Computed values

* NiCsF4 (Pmma, orthorhombic): r²SCAN+U cell volume V (Z = 2) 184.9 Å³, volume per atom 15.41 Å³
* AgLiC12 (P6/mmm, hexagonal): r2SCAN (remark: doubtful: it relaxed to a cell whose proportions differ from the given one's by over 8%) cell volume V (14 atoms) 162.2 Å³
* ZnNa2OF2 (Cmc2_1, orthorhombic): r2SCAN cell volume V (Z = 4) 352.6 Å³
* trihafnium tetranitride (Hf3N4) (Pnma, orthorhombic): r2SCAN cell volume V 338.8 Å³, number of atoms in the cell 28
* Hf4BP3 (Pm-3m, cubic): PET-OMAD-S (machine-learned potential) cell volume V (8 atoms) 131.7 Å³
* Cs2Ag3I7 (Pm): r²SCAN+rVV10 cell volume V 961.2 Å³, number of atoms in the cell 24
* NbYSi (I4/mmm, tetragonal): r2SCAN cell volume V (Z = 4) 248.8 Å³
* PtGeTe (P2_13, cubic): r²SCAN+rVV10 cell volume V 247.2 Å³, number of atoms in the cell 12
* dilithium sulfate (Li2SO4) (I-42m, tetragonal): r2SCAN cell volume V 160.0 Å³, number of atoms in the cell 14
* HgZn7Se2Te4S2 (P1, triclinic): SevenNet-l3i5+D3(BJ) (machine-learned potential) cell volume V 406.7 Å³, number of formula units Z 1
* cubic Sn2K2O3: r²SCAN+rVV10 cell volume V (28 atoms) 567.0 Å³
* TaNbAsP (Imm2): r2SCAN cell volume V 133.1 Å³, number of atoms in the cell 8
* CuIrO3 (P2/m): r2SCAN cell volume V (10 atoms) 112.1 Å³
* InPt2Mg (Cmcm, orthorhombic): SevenNet-0 (machine-learned potential) cell volume V 273.4 Å³, number of atoms in the cell 16
* WCu (P4/nmm): EAM (force field) (remark: doubtful: it relaxed to a cell whose proportions differ from the given one's by over 8%) cell volume V (4 atoms) 58.17 Å³, volume per atom 14.54 Å³
* In4Au2Pd3 (C2/m, monoclinic): r2SCAN cell volume V 337.0 Å³, number of formula units Z 2
* vulcanite (cupric telluride): PBEsol cell volume V (4 atoms) 88.08 Å³, volume per atom 22.02 Å³
* NiPS (P2_13, cubic): PBE cell volume V 171.1 Å³, number of atoms in the cell 12, volume per atom 14.26 Å³
* IrCr5 (P4/mmm, tetragonal): PBEsol cell volume V 70.05 Å³, number of atoms in the cell 6
* GaPdSc (Cmcm, orthorhombic): r2SCAN cell volume V 206.9 Å³, number of formula units Z 4, volume per atom 17.24 Å³
* Au5V (Amm2, orthorhombic): PET-OMat-S (machine-learned potential) cell volume V (12 atoms) 208.5 Å³
* AlRh2Cu (Fm-3m, cubic): OFR2 cell volume V (Z = 4) 205.7 Å³
* TiYKO4 (Pbcm, orthorhombic): r2SCAN cell volume V 376.6 Å³, number of formula units Z 4
* Fe2Ag3Cu2Ga (Pmmm): PBE cell volume V 117.8 Å³, number of atoms in the cell 8
* rutile tungsten(IV) oxide: PBEsol cell volume V 66.01 Å³, number of atoms in the cell 6
* Heusler Pd2ZrAl (Fm-3m): vdW-DF2 cell volume V (Z = 4) 288.3 Å³, volume per atom 18.02 Å³
* InYSr2Te4 (P2/m, monoclinic): r2SCAN cell volume V 283.9 Å³, number of formula units Z 1, volume per atom 35.49 Å³
* VAlTe2O8 (P2_1/c, monoclinic): B3LYP cell volume V 685.4 Å³, number of atoms in the cell 48, volume per atom 14.28 Å³
* Co3Ni5O8 (Im-3m, cubic): r²SCAN+U cell volume V (64 atoms) 598.4 Å³, volume per atom 9.350 Å³
* chalcopyrite ZnSnP2 (I-42d): MS2 cell volume V 363.8 Å³, number of atoms in the cell 16
* LiTlBr4 (C2/m): PET-OMat-S+D3(BJ) (machine-learned potential) cell volume V (Z = 2) 337.3 Å³
* alpha-quartz silicon(IV) oxide (P3_121, trigonal): PBE+D3(BJ) cell volume V (9 atoms) 109.3 Å³